Simulation summary

With DD-RSH-CAM, we obtain for Co on Ca's site in SrCaNF (R3m) a (-1/-2) double acceptor level above the valence band of 3.69 eV and a (-1/-2) double acceptor level below the conduction band of 0.03 eV.
With r2SCAN with HSE06 band edges, we obtain for Al on Ti's site in Pb3ZrTi2O9 (Cm) (site 2a at 0.31 0 0.82) a (0/-1) acceptor level above the valence band of 0.36 eV and a (0/-1) acceptor level below the conduction band of 3.02 eV.